DFT results

At the r2SCAN meta-GGA level, SrCaGaGe (No. 38) shows a mean Sr Bader volume of 21.2 Å^3, a mean Ca Bader volume of 16.6 Å^3, a mean Ga Bader volume of 35.3 Å^3 and a mean Ge Bader volume of 37.7 Å^3.
At the rev-vdW-DF2 level, NbSeS (No. 166) (4/4 superlattice) shows a theoretical E_gap of 0.00 eV.
According to r2SCAN+rVV10, Ba2AuUS5 (Cmc21) has a bare plasma frequency ωpl of 1.24 eV, a Fermi-surface rms average of vF of 2.11 ×10⁵ m/s, a resistivity–mean free path product (ρλ) of 74.0 ×10⁻¹⁶ Ω m², a minimum unscreened plasma frequency of 0.12 eV, a largest principal plasma frequency of 1.79 eV and a ρλ product along the best axis of 35.3 ×10⁻¹⁶ Ω m².
At the PET-OMat-S (machine-learned potential) level, ZrAg2In (P2/m) shows a lowest q = 0 optical phonon frequency ν_opt (minus sign if imaginary) of 34.58 1/cm.
At the r2SCAN+rVV10 level, SrH₂(001) [Pnma] covered by HfGe₂(010) [Cmcm], coincidence cell 3 (remark: this method failed a lab check: work of separation) shows an ideal work of separation of 1.44 J/m2.
According to r2SCAN meta-GGA, LaSi₂ (No. 12) has an unscreened plasma energy of the conduction electrons of 2.53 eV, a lowest unscreened intraband plasma energy over electric-field directions of 2.15 eV, a lowest plasmon energy of 14.07 eV, a solar absorptance αs (opaque) of 47 %, a daylight transmittance of a 10 nm film of 29 % and an energy width ΔE of the hyperbolic window of 0.00 eV.
According to HSE06 hybrid DFT, C₂H₇N₄O₅PZn (No. 14) has a theoretical Eg (direct) of 6.19 eV and a theoretical electronic band gap Eg with SOC included of 6.19 eV.
At the r2SCAN+D3(BJ) level, BiSbSe₂Te (No. 11) shows a lowest q = 0 optical phonon frequency ν_opt (minus sign if imaginary) of 39.45 1/cm.
According to r2SCAN meta-GGA, Sc₂MoInC (No. 123) has a Mo–C nearest-neighbor distance of 2.06 Å, a Sc–C nearest-neighbor distance of 2.28 Å and a Sc–In nearest-neighbor distance of 3.08 Å.
According to r2SCAN + SOC, Cs₃CaMg₂Br₉ (No. 164) has a valence-band split-off energy of 0.28 eV, a valence-band spin splitting of 0.00 meV, a spin-splitting parameter α of the valence band of 0.00 eV Å, a spin splitting of the conduction band of 0.00 meV and a spin-splitting parameter α of the conduction band of 0.00 eV Å.
At the HSE06 hybrid DFT level, FrCe2Br8 (P-1) shows a max abs(m) in Ce atomic spheres of 0.66 μ_B.
According to r2SCAN meta-GGA, Cu₂ZnZrS₄ (No. 121) has an occupied S 3p band centre relative to the VBM of -3.58 eV.
According to DD-RSH-CAM, Al_{Be} in LiBeP (No. 129) has a (+/0) defect level above the top of the valence band of 1.90 eV and a (+/0) defect level below the bottom of the conduction band of 0.02 eV.
At the vdW-DF-cx level, chalcopyrite CuGaSe₂ shows a longitudinal sound velocity of 4.36 km s⁻¹, a vT of 2.26 km s⁻¹ and a Debye temperature (ΘD) of 266 K. Experiment gives it a Debye temperature of 275 K (chalcopyrite).
At the r2SCAN meta-GGA level, MnSn₄ (No. 139) shows a volume dependence of the magnetic moment, ∂ln m/∂ln V of 0.69 and a bulk modulus of elasticity of 51.7 GPa.
According to r2SCAN meta-GGA, LaCo₂Sb₂ (No. 139) has a DOS at the Fermi level of 0.42 per eV per atom.
According to HSE06 hybrid DFT, LiSbO₃ (No. 52) has a theoretical Eg (direct) of 4.28 eV and a theoretical electronic band gap Eg with SOC included of 4.29 eV.
At the SevenNet-0 (machine-learned potential) level, Nb₂W₃Co₄ (No. 164) (remark: without LO-TO splitting) shows a highest optical phonon frequency at Γ of 248 1/cm.
At the r2SCAN meta-GGA level, Sr7Ir4O19 (P-1) (remark: without LO-TO splitting) shows a highest optical phonon frequency at Γ of 761 1/cm.
According to r2SCAN meta-GGA, CaTaSbO6 (P-31c) (at 300 K) has an a-axis lattice thermal conductivity of a single 100 nm grain of 5.2 W/m-K, a single-grain lattice thermal conductivity κl (b axis, 100 nm grain) of 5.2 W/m-K and a lattice contribution to the thermal conductivity along c within one grain of size 100 nm of 2.2 W/m-K.
According to HSEsol, TaNb₂Au₆Al₃ (No. 65) has a volume per atom of 16.3 Å3/atom.
At the r2SCAN meta-GGA level, Ir2HfAl (P4/mmm) shows a bare plasma frequency ωpl of 5.13 eV, a Fermi-surface rms average of vF of 8.06 ×10⁵ m/s, a resistivity–mean free path product (ρλ) of 15.7 ×10⁻¹⁶ Ω m², a minimum unscreened plasma frequency of 1.91 eV, a largest principal plasma frequency of 8.46 eV and a ρλ product along the best axis of 5.96 ×10⁻¹⁶ Ω m².
At the r2SCAN with HSE06 band edges level, interstitial Sb in AgNiSbS3 (P212121) (in the growth that favours it most) (remark: further charges may be stable) shows a formation energy at the VBM for charge state +3 of 0.25 eV.
According to r2SCAN meta-GGA, ScCu4Ag (F-43m) has a principal EFG component Vzz at the Sc site of 0.00 ×10²¹ V/m², a principal EFG component Vzz at the Cu site of -4.03 ×10²¹ V/m², a Cu quadrupolar asymmetry parameter ηQ of 0.00, a magnitude of the Cu quadrupole coupling constant of 21.5 MHz, a highest nuclear quadrupole resonance frequency of copper of 10.7 MHz and a principal EFG component Vzz at the Ag site of 0.00 ×10²¹ V/m².